DFT results

formula, space group, method, share of polar phonons in the pure crystal's scattering of electrons at 600 K [%], ratio of the best axis's peak power factor with electrons at 600 K by AMSET to the worst axis's at that doping, peak power factor with electrons at 600 K by AMSET along the best axis [μW/(cm K²)], conductivity with 10¹⁹ electrons per cm³ at 600 K by AMSET [S/cm], mobility with 10¹⁹ electrons per cm³ at 600 K by AMSET [cm²/(V s)]
Cu2ZnSnS4, I-4, "AMSET without the carriers' screening of phonons (r2SCAN's bands fitted to HSE06's, with spin-orbit coupling)", 93, 1.2, 7.8, 214, 133